Calculated properties

Compound	Space group	Functional	Result
K₃NaPu₂O₉	P3̄m1	r2SCAN+U	EFG Vzz (Na) -0.173 ×10²¹ V/m²; Na quadrupolar asymmetry parameter ηQ 0.00; magnitude of CQ(Na) 0.436 MHz; maximum sodium nuclear quadrupole resonance (NQR) frequency 0.218 MHz
Hf₂CAs	P6₃/mmc	r2SCAN	EFG Vzz (Hf) -2.37 ×10²¹ V/m²; Hf quadrupolar asymmetry parameter ηQ 0.00; magnitude of CQ(Hf) 193 MHz; maximum hafnium nuclear quadrupole resonance (NQR) frequency 41.4 MHz; EFG Vzz (C) 0.12 ×10²¹ V/m²; C quadrupolar asymmetry parameter ηQ 0.00
RbPbRhF6	Imma	r2SCAN	EFG Vzz (Rh) 11.1 ×10²¹ V/m²; Rh quadrupolar asymmetry parameter ηQ 0.17
K4La3PuTe8	R-3m	r2SCAN+rVV10	EFG Vzz (La) 1.95 ×10²¹ V/m²; La quadrupolar asymmetry parameter ηQ 0.30; magnitude of CQ(La) 9.69 MHz; maximum lanthanum nuclear quadrupole resonance (NQR) frequency 2.06 MHz
ScMg₈	I4/mmm	r2SCAN	EFG Vzz (Sc) 0.10 ×10²¹ V/m²; Sc quadrupolar asymmetry parameter ηQ 0.00; magnitude of CQ(Sc) 0.518 MHz; maximum scandium nuclear quadrupole resonance (NQR) frequency 0.111 MHz
LaYRu	P21/c	r2SCAN	EFG Vzz (La) 12.2 ×10²¹ V/m²; La quadrupolar asymmetry parameter ηQ 0.52; magnitude of CQ(La) 61.0 MHz; maximum lanthanum nuclear quadrupole resonance (NQR) frequency 12.7 MHz; EFG Vzz (Y) 8.00 ×10²¹ V/m²; Y quadrupolar asymmetry parameter ηQ 0.56
YBiO₂S	P3m1	r2SCAN	EFG Vzz (S) 2.76 ×10²¹ V/m²; S quadrupolar asymmetry parameter ηQ 0.00; magnitude of CQ(S) 4.63 MHz; maximum sulfur nuclear quadrupole resonance (NQR) frequency 2.31 MHz
KBr·H₂O	Pmma	r2SCAN+rVV10	EFG Vzz (Br) -3.11 ×10²¹ V/m²; Br quadrupolar asymmetry parameter ηQ 0.12; magnitude of CQ(Br) 23.2 MHz; maximum bromine nuclear quadrupole resonance (NQR) frequency 11.6 MHz
SrY₂Se₄	Pnma	r2SCAN+rVV10	EFG Vzz (Sr) 0.42 ×10²¹ V/m²; Sr quadrupolar asymmetry parameter ηQ 0.54; magnitude of CQ(Sr) 3.11 MHz; maximum strontium nuclear quadrupole resonance (NQR) frequency 0.506 MHz
Hf₃Ru₄Ga	R3̄m	r2SCAN	EFG Vzz (Ga) -0.44 ×10²¹ V/m²; Ga quadrupolar asymmetry parameter ηQ 0.00; magnitude of CQ(Ga) 1.82 MHz; maximum gallium nuclear quadrupole resonance (NQR) frequency 0.912 MHz
C₁₅H₁₇NO₂	P2₁	r2SCAN+rVV10	EFG Vzz (N) -7.44 ×10²¹ V/m²; N quadrupolar asymmetry parameter ηQ 0.13; magnitude of CQ(N) 3.68 MHz; maximum nitrogen nuclear quadrupole resonance (NQR) frequency 2.88 MHz
Li₂YInS₄	P2/m	r2SCAN	EFG Vzz (Y) 1.67 ×10²¹ V/m²; Y quadrupolar asymmetry parameter ηQ 0.06; EFG Vzz (In) 1.97 ×10²¹ V/m²; In quadrupolar asymmetry parameter ηQ 0.79; magnitude of CQ(In) 36.7 MHz; maximum indium nuclear quadrupole resonance (NQR) frequency 5.80 MHz
RaHCl	P4/nmm	r2SCAN+rVV10	EFG Vzz (Ra) 1.02 ×10²¹ V/m²; Ra quadrupolar asymmetry parameter ηQ 0.00; EFG Vzz (H) 0.00 ×10²¹ V/m²; EFG Vzz (Cl) -0.85 ×10²¹ V/m²; Cl quadrupolar asymmetry parameter ηQ 0.00; magnitude of CQ(Cl) 1.69 MHz
BiMnSbO₆	P3̄1c	r2SCAN+U	EFG Vzz (O) -9.23 ×10²¹ V/m²; O quadrupolar asymmetry parameter ηQ 0.23; magnitude of CQ(O) 5.72 MHz; maximum oxygen nuclear quadrupole resonance (NQR) frequency 1.70 MHz
La₁₂ScAl₃	P4/mmm	r2SCAN	EFG Vzz (Sc) -0.74 ×10²¹ V/m²; Sc quadrupolar asymmetry parameter ηQ 0.00; magnitude of CQ(Sc) 3.95 MHz; maximum scandium nuclear quadrupole resonance (NQR) frequency 0.847 MHz
Ta₆FeIn	Pm3̄	r2SCAN	EFG Vzz (Ta) 18.8 ×10²¹ V/m²; Ta quadrupolar asymmetry parameter ηQ 1; magnitude of CQ(Ta) 1440 MHz; maximum tantalum nuclear quadrupole resonance (NQR) frequency 276 MHz; EFG Vzz (Fe) 0.00 ×10²¹ V/m²; EFG Vzz (In) 0.00 ×10²¹ V/m²
NaNpVCl6	P-31c	r2SCAN+U	EFG Vzz (Na) -0.038 ×10²¹ V/m²; Na quadrupolar asymmetry parameter ηQ 0.00; magnitude of CQ(Na) 0.095 MHz; maximum sodium nuclear quadrupole resonance (NQR) frequency 0.047 MHz; EFG Vzz (V) -0.46 ×10²¹ V/m²; V quadrupolar asymmetry parameter ηQ 0.00
Rb₃SnBr₇	Cm	r2SCAN+rVV10	EFG Vzz (Sn) 5.02 ×10²¹ V/m²; Sn quadrupolar asymmetry parameter ηQ 0.00
CaAg₃Zn	I4mm	r2SCAN	EFG Vzz (Ca) 1.11 ×10²¹ V/m²; Ca quadrupolar asymmetry parameter ηQ 0.00; magnitude of CQ(Ca) 1.09 MHz; maximum calcium nuclear quadrupole resonance (NQR) frequency 0.234 MHz; EFG Vzz (Zn) -3.74 ×10²¹ V/m²; Zn quadrupolar asymmetry parameter ηQ 0.00
alpha-SrGe(PO₄)₂	-	r2SCAN	EFG Vzz (Sr) -5.64 ×10²¹ V/m²; Sr quadrupolar asymmetry parameter ηQ 0.35; magnitude of CQ(Sr) 41.6 MHz; maximum strontium nuclear quadrupole resonance (NQR) frequency 6.86 MHz; EFG Vzz (Ge) -3.89 ×10²¹ V/m²; Ge quadrupolar asymmetry parameter ηQ 0.45
CsLiY2S4	Cmcm	r2SCAN+rVV10	EFG Vzz (Cs) -4.82 ×10²¹ V/m²; Cs quadrupolar asymmetry parameter ηQ 0.70; magnitude of CQ(Cs) 0.399 MHz; maximum cesium nuclear quadrupole resonance (NQR) frequency 0.081 MHz; EFG Vzz (Li) -0.086 ×10²¹ V/m²; Li quadrupolar asymmetry parameter ηQ 0.18
RbFeH4	C2/m	r2SCAN	EFG Vzz (Rb) 4.24 ×10²¹ V/m²; Rb quadrupolar asymmetry parameter ηQ 0.09; magnitude of CQ(Rb) 13.7 MHz; maximum rubidium nuclear quadrupole resonance (NQR) frequency 6.85 MHz; EFG Vzz (Fe) 7.75 ×10²¹ V/m²; Fe quadrupolar asymmetry parameter ηQ 0.63
YMgSn₂	I4̄2m	r2SCAN	EFG Vzz (Mg) 0.77 ×10²¹ V/m²; Mg quadrupolar asymmetry parameter ηQ 0.23; magnitude of CQ(Mg) 3.71 MHz; maximum magnesium nuclear quadrupole resonance (NQR) frequency 1.10 MHz
Tm5In3	P63/mcm	r2SCAN	EFG Vzz (In) 15.6 ×10²¹ V/m²; In quadrupolar asymmetry parameter ηQ 0.28; magnitude of CQ(In) 291 MHz; maximum indium nuclear quadrupole resonance (NQR) frequency 48.2 MHz